First-principles data

compound & space group & method & result \\
\hline
monoclinic Np$_2$SnCl$_8$ & C2/m & r²SCAN+rVV10 & unit-cell volume 585.6 Å³; number of atoms in the cell 22; volume per atom 26.62 Å³ \\
K2Au2ZrTe4 & C222 & BLYP & unit-cell volume (Z = 2) 663.9 Å³; volume per atom 36.88 Å³ \\
V2MoN3 & R32 & OFR2 & unit-cell volume (hexagonal axes) 162.0 Å³; number of atoms in the cell 18 \\
triclinic CuNi$_2$AsO$_6$ & P1 & r²SCAN+U & unit-cell volume 96.00 Å³; number of atoms in the cell 10 \\
SrAu2Al3 & C2/m & r2SCAN & unit-cell volume (Z = 6) 732.2 Å³ \\
ideal beta-cristobalite GeO$_2$ & - & AM05 & unit-cell volume 516.0 Å³; number of formula units Z 8; volume per atom 21.50 Å³ \\
Ba2NiSn3 & Fmmm & r2SCAN & unit-cell volume 1556 Å³; number of formula units Z 8; volume per atom 32.42 Å³ \\
orthorhombic LaBi$_3$S$_6$ & Pmn2$_1$ & r²SCAN+rVV10 & unit-cell volume 500.8 Å³; number of atoms in the cell 20 \\
trigonal TiMoSSe$_3$ & P3m1 & PBE+D3(BJ) & unit-cell volume 117.6 Å³; number of formula units Z 1; volume per atom 19.60 Å³ \\
CaZrBi2 & R-3m & r2SCAN & unit-cell volume (hexagonal axes, Z = 3) 360.3 Å³; volume per atom 30.03 Å³ \\
tetragonal YBi$_2$O$_4$Cl & P4/mmm & r2SCAN & unit-cell volume 134.0 Å³; number of formula units Z 1; volume per atom 16.75 Å³ \\
tetragonal CdO & P4/nmm & LDA & unit-cell volume 49.47 Å³; number of atoms in the cell 4 \\